First-principles data

| Compound | Space group | Theory | Result |
|---|---|---|---|
| lead iron niobium oxide Pb₂FeNbO₆ | Fm3̄m | r²SCAN | unit cell volume (40 atoms) 511.6 Å³ |
| cobalt nitride Co₆N | P3̄1m | GGA-PBEsol | unit cell volume 68.46 Å³; number of atoms in the cell 7; volume per atom 9.781 Å³ |